Task: estimate the r2SCAN result for Zr3Mn2Cu (P4/mmm).
Answer: worst-axis resistivity scaling figure of merit ρ0 × λ 21.5 ×10⁻¹⁶ Ω m² and transport spin polarisation 15 %

Task: estimate the r2SCAN result for BiTa7O19 (P-6c2).
Answer: average longitudinal optical (LO) phonon energy 77 meV